Calculated properties

- HgRb2AsI6 (Fm-3m, cubic): r2SCAN+rVV10 volume of the unit cell 1625 Å³, number of formula units Z 4
- CoGe (R-3m, rhombohedral): PBEsol volume of the conventional unit cell (hexagonal axes) 73.68 Å³, number of formula units Z 3
- HgCd2Pb2Se5 (Cm, monoclinic): HSE06 unit cell volume (Z = 2) 653.2 Å³, volume per atom 32.66 Å³
- Sn3Ga2Sr (P42/mmc, tetragonal): r²SCAN cell volume (12 atoms) 351.4 Å³
- WTiCP (P-6m2, hexagonal): optB86b-vdW unit cell volume (Z = 2) 99.57 Å³
- In3Ti9H2 (R3m, rhombohedral): r²SCAN unit-cell volume (hexagonal axes, Z = 3) 651.0 Å³
- BaLuMn2O6 (Cmmm): PBE+U volume of the unit cell (Z = 4) 472.0 Å³
- gillespite (FeBaSi4O10): RPBE cell volume V (Z = 4) 979.8 Å³
- AlPtPd2 (I4/mcm, tetragonal): r²SCAN conventional cell volume (Z = 4) 233.0 Å³
- Pd2Bi2Te5 (P-3m1, trigonal): r²SCAN unit cell volume 246.1 Å³, number of formula units Z 1
- TaHfS2Te2 (P2/m, monoclinic): rev-vdW-DF2 volume of the conventional unit cell (6 atoms) 145.0 Å³
- PtNbS3Se (P3m1, trigonal): rVV10 volume of the unit cell 123.3 Å³, number of formula units Z 1
- Ti2SiGe (P2/m, monoclinic): PET-MAD-S 1.6 (machine-learned potential) cell volume V 60.72 Å³, number of formula units Z 1, volume per atom 15.18 Å³
- In3PAsN (Imm2, orthorhombic): r²SCAN volume of the unit cell 272.2 Å³, number of atoms in the cell 12, volume per atom 22.68 Å³
- Ga4AuAgCa6 (I4/mmm, tetragonal): HSEsol unit cell volume (Z = 2) 575.7 Å³, volume per atom 23.99 Å³
- AlLiO2 (I-42d, tetragonal): MS2 volume of the unit cell 160.4 Å³, number of atoms in the cell 16